* C2/m Ga2O3(100) on Fd-3m Si(100): r2SCAN+rVV10 shortest distance across 1.64 Å
* TiN(100) (Fm-3m)/ZrGeO4(001) (I4_1/a) interface: r2SCAN+rVV10 shortest distance across 1.94 Å, interface dipole -0.91 eV
* CuS(0001) (P6_3/mmc)/Si2N2O(010) (Cmc2_1) interface: r2SCAN+rVV10 shortest distance across 1.95 Å
* Ag2F(01-11) (P-3m1)/ZnSe2(110) (Pa-3) interface: r2SCAN+rVV10 shortest distance across 1.98 Å, interface dipole -0.15 eV
* ZrO2(001) (P4_2/nmc)/Cu3TaS4(100) (P-43m) interface: r2SCAN+rVV10 shortest distance across 2.06 Å
* CuSe2(010) (Pnnm)/BaF2(110) (Fm-3m) interface, lattice match 2: r2SCAN+rVV10 shortest distance across 3.11 Å, interface dipole 0.288 eV
* ZrTe(10-10) (P-6m2)/CdTe(110) (F-43m) interface: r2SCAN+rVV10 shortest distance across 3.82 Å, interface dipole 0.06 eV
* TiSi2(010) (Cmcm)/ScBO3(10-14) (R-3c) interface: r2SCAN+rVV10 shortest distance across 2.00 Å, interface dipole 0.84 eV